First-principles data

formula, space group, functional, unit cell volume [Å³], number of atoms in the cell
Cu2 O5 Ti2, No. 2, r²SCAN, 860.4, 72